Within r²SCAN with spin–orbit coupling, CeK<sub>3</sub>La<sub>3</sub>Se<sub>8</sub> in R-3m is found to have a valence spin splitting of 0.00 meV, a valence spin splitting coefficient α of 0.00 eV Å, a conduction spin splitting of 0.00 meV and a conduction spin splitting coefficient α of 0.00 eV Å.
Within r²SCAN with spin–orbit coupling, Br<sub>6</sub>LiPa in C2/m is found to have a valence spin splitting of 0.00 meV, a valence spin splitting coefficient α of 0.00 eV Å, a conduction spin splitting of 0.00 meV and a conduction spin splitting coefficient α of 0.00 eV Å.
PSScSe<sub>3</sub> in P-1 was studied in r²SCAN with spin–orbit coupling, where its valence spin splitting equals 0.00 meV, its valence spin splitting coefficient α equals 0.00 eV Å, its conduction spin splitting equals 0.00 meV and its conduction spin splitting coefficient α equals 0.00 eV Å.
Within r²SCAN with spin–orbit coupling, O<sub>5</sub>PoSrZn in C2/c is found to have a valence spin splitting of 0.00 meV, a valence spin splitting coefficient α of 0.00 eV Å, a conduction spin splitting of 0.00 meV and a conduction spin splitting coefficient α of 0.00 eV Å.
Rb3IO4 in Imm2 was studied in r²SCAN with spin–orbit coupling, where its valence spin splitting equals 1 meV, its valence spin splitting coefficient α equals 0.06 eV Å, its conduction spin splitting equals 8 meV and its conduction spin splitting coefficient α equals 0.13 eV Å.
AgBO<sub>14</sub>S<sub>4</sub> in P2<sub>1</sub>/c was studied in r²SCAN with spin–orbit coupling, where its valence spin splitting equals 0.00 meV, its valence spin splitting coefficient α equals 0.00 eV Å, its conduction spin splitting equals 0.00 meV and its conduction spin splitting coefficient α equals 0.00 eV Å.
F<sub>5</sub>Fr<sub>2</sub>NbO in I4mm was studied in r²SCAN with spin–orbit coupling, where its valence spin splitting equals 2 meV, its valence spin splitting coefficient α equals 0.07 eV Å and its conduction spin splitting equals 0.00 meV.
Within r²SCAN with spin–orbit coupling, Sr2CeThAs4 in P2/m is found to have a valence spin splitting of 0.00 meV, a valence spin splitting coefficient α of 0.00 eV Å, a conduction spin splitting of 0.00 meV and a conduction spin splitting coefficient α of 0.00 eV Å.